First-principles data

Crystal & Theory & Remark & Result \\
\hline
Pm-3m VRh3(100) on P31c Si3N4(10-10) & r2SCAN+rVV10 with HSE06 band edges & this method failed a lab check: a barrier's change between two metals on one substrate & electron barrier 3.95 eV; hole barrier 2.19 eV \\
Nb2GaC(0001)/InSe(0001) (P-6m2) & r2SCAN+rVV10 with HSE06 band edges & this method failed a lab check: a barrier's change between two metals on one substrate & electron barrier 0.54 eV; hole barrier 0.56 eV \\
P42/n Zr3Ge(100) on Pnnm FeP2(101) & r2SCAN+rVV10 with HSE06 band edges & this method failed a lab check: a barrier's change between two metals on one substrate & electron barrier 0.58 eV; hole barrier 1.04 eV \\
La2BiO2(101)/AgYTe2(101) & r2SCAN+rVV10 with HSE06 band edges & this method failed a lab check: a barrier's change between two metals on one substrate & electron barrier 0.01 eV; hole barrier 1.43 eV \\
Ag(110)/orthorhombic CaSnO3(100), lattice match 3 & r2SCAN+rVV10 with HSE06 band edges & this method failed a lab check: a barrier's change between two metals on one substrate & electron barrier 0.826 eV; hole barrier 3.38 eV \\
cubic TaN(100)/RbHoS2(10-14) & r2SCAN+rVV10 with HSE06 band edges & this method failed a lab check: a barrier's change between two metals on one substrate; 4f levels left out & electron barrier 0.731 eV; hole barrier 2.42 eV \\
AlGaN2(10-10) with an YGa overlayer & r2SCAN with HSE06 band edges & this method failed its lab check & electron barrier 1.92 eV; hole barrier 2.27 eV \\
monolayer antimonene contacted by ZrN(100) & r2SCAN+rVV10 with HSE06 band edges & the sheet didn't stay whole; this method failed a lab check: a barrier's change between two contacts, against spectra & electron barrier 0.565 eV; hole barrier 0.904 eV \\
monolayer SnS2 on Ti(10-10) & r2SCAN+rVV10 with HSE06 band edges & the sheet didn't stay whole; this method failed a lab check: a barrier's change between two contacts, against spectra & electron barrier 0.016 eV; hole barrier 2.447 eV \\
TaMoN(001)/t-ZrO2(100), lattice match 2 & r2SCAN+rVV10 with HSE06 band edges & this method failed a lab check: a barrier's change between two metals on one substrate & electron barrier 1.05 eV; hole barrier 4.65 eV \\
CuAu(101) on Y2SiO5(001) (X2 oxyorthosilicate structure) & r2SCAN+rVV10 with HSE06 band edges & - & electron barrier 3.71 eV \\
Cd2SeTe(001) with a NiSi overlayer & r2SCAN with HSE06 band edges & this method failed a lab check: a barrier's change between two contacts on one III–V crystal; this method failed a lab check: a barrier's change between two nitrides or other such compounds on Si or Ge & electron barrier 0.12 eV; hole barrier 0.98 eV \\
Co(0001) on Sr-ended SrHfO3(101) (orthorhombic perovskite structure) & r2SCAN+rVV10 with HSE06 band edges & - & electron barrier 2.20 eV \\
hexagonal Co(0001)/hexagonal GaN(0001)B, lattice match 2 & r2SCAN+rVV10 with HSE06 band edges & this method failed a lab check: a barrier's change between two metals on one substrate & electron barrier 0.916 eV; hole barrier 2.28 eV \\
ScAl3(100)/HfSiO4(110) & r2SCAN+rVV10 with HSE06 band edges & this method failed a lab check: a barrier's change between two metals on one substrate & electron barrier 1.96 eV; hole barrier 5.33 eV \\
I41md TaAs(101) on I4/mcm BaTe2(101), fit 4 & r2SCAN+rVV10 with HSE06 band edges & this method failed a lab check: a barrier's change between two metals on one substrate & electron barrier 0.909 eV; hole barrier 0.171 eV \\
TiN(100)/BaHfN2(001) & r2SCAN+rVV10 with HSE06 band edges & this method failed a lab check: a barrier's change between two metals on one substrate & electron barrier -0.409 eV; hole barrier 2.55 eV \\
P63/mmc Ti3AlC2(0001) on I-42d CuAlS2(101) & r2SCAN+rVV10 with HSE06 band edges & this method failed a lab check: a barrier's change between two metals on one substrate & electron barrier 1.35 eV; hole barrier 1.78 eV \\
Si(110) with a Pt3In overlayer & r2SCAN with HSE06 band edges & this method failed its lab check & electron barrier 0.57 eV; hole barrier 0.55 eV \\
Ga2AsP(001) with an Er2Pt overlayer & r2SCAN with HSE06 band edges & this method failed its lab check; 4f levels left out & electron barrier 0.68 eV; hole barrier 1.13 eV \\
ZrB2(10-11)/cubic GaN(110) & r2SCAN+rVV10 with HSE06 band edges & this method failed a lab check: a barrier's change between two metals on one substrate & electron barrier 1.00 eV; hole barrier 2.00 eV \\
Pb(111) on spinel-structured MgAl2O4(001) & r2SCAN+rVV10 with HSE06 band edges & - & electron barrier 3.27 eV \\
GaN(000-1) with a RuGa overlayer & r2SCAN with HSE06 band edges & this method failed its lab check & electron barrier 1.63 eV; hole barrier 1.53 eV \\
TiIr3(110)/SnO2(100), lattice match 2 & r2SCAN+rVV10 with HSE06 band edges & this method failed a lab check: a barrier's change between two metals on one substrate & electron barrier -0.314 eV; hole barrier 3.17 eV \\
monoclinic MoO2(010)/ε-GaSe(0001) & r2SCAN+rVV10 with HSE06 band edges & this method failed a lab check: a barrier's change between two metals on one substrate & electron barrier 1.71 eV; hole barrier 0.0677 eV \\
Ir(001) on LiYF4(112) (scheelite structure) & r2SCAN+rVV10 with HSE06 band edges & - & electron barrier 4.86 eV \\
Ba(110) on BaSO4(001) (baryte structure) & r2SCAN+rVV10 with HSE06 band edges & - & electron barrier 1.84 eV \\
6H-SiC(0001) with a Cu2As overlayer & r2SCAN with HSE06 band edges & this method failed its lab check & electron barrier 0.94 eV; hole barrier 1.97 eV \\
a-Ti0.9P0.1O2.05 gate dielectric on InP & r2SCAN with hybrid band edges & a learned potential made the glass; this method failed its lab check & electron barrier 1.462 eV; hole barrier 2.32 eV \\
AlP(110) with an Ag overlayer & r2SCAN with HSE06 band edges & this method failed a lab check: a barrier's change between two contacts on one III–V crystal; this method failed a lab check: a barrier's change between two nitrides or other such compounds on Si or Ge & electron barrier 0.88 eV; hole barrier 1.38 eV \\
a-Zr0.6Si0.4O1.22N0.52 gate dielectric on GaN & r2SCAN with hybrid band edges & a learned potential made the glass; this method failed a lab check: barrier for electrons & electron barrier 1.458 eV \\
monolayer MoSi2N4 contacted by Sb(01-12) & r2SCAN+rVV10 with HSE06 band edges & this method failed a lab check: a barrier's change between two contacts, against spectra & electron barrier 0.485 eV; hole barrier 1.892 eV \\